Computed values

## MnGeO3 (space group Pbca)
SCAN results
theoretical least direct gap: 1.02 eV

## Ca3Ni8Cu (space group R-3m), Ni vacancy diffusion, path: the easiest
r2SCAN on a learned potential's paths results
migration barrier: 1.00 eV

## TaVW3 (space group Cmcm)
DFT-r2SCAN results
states at the Fermi level per eV per atom of its element (Ta 5d): 0.43
states at the Fermi level per eV per atom of its element (V 3d): 0.55
states at the Fermi level per eV per atom of its element (W 5d): 0.35

## PtAgZn2 (space group Fm-3m)
DFT-r2SCAN results
nearest neighbours (Ag–Zn): 2.68 Å
nearest neighbours (Pt–Zn): 2.68 Å